Calculated properties

We ran LDA on AgSbF<sub>2</sub>Br<sub>2</sub> (P4mm) (remark: doubtful: it relaxed to a cell whose proportions differ from the given one's by over 8%) and found that its conventional cell volume (6 atoms) is 108.7 Å³.
We ran r²SCAN on Ti<sub>8</sub>AlC<sub>4</sub> (I4/m) and found that its volume of the conventional unit cell (Z = 2) is 349.2 Å³ and its volume per atom is 13.43 Å³.
When Ho2V2O7 (Fd-3m) is calculated with r2SCAN+rVV10, the unit cell volume is 982.1 Å³ and the number of formula units Z is 8.
When GdBiHfO<sub>2</sub> (I4mm) is calculated with r²SCAN, the unit cell volume is 179.1 Å³, the number of atoms in the cell is 10 and the volume per atom is 17.91 Å³.